DFT results

ordered Sr0.5Ca0.5Cu (Amm2); r²SCAN; bulk modulus 32 GPa
Li2BaMg2SiTe2 (R-3m); r²SCAN; bulk modulus 38 GPa